DFT results

- CaVSi2O6 (C2/c): spin-polarised G0W0@HSE06 (with r2SCAN+U's spin-orbit coupling added) energy separation between spin-up and spin-down conduction band minima from one-shot GW on HSE06 with spin-orbit interaction 0.00 eV, G0W0(HSE06) quasiparticle gap including SOC 4.47 eV, HSE06+G0W0+SOC energy of the lowest empty d level relative to the conduction band minimum 1.66 eV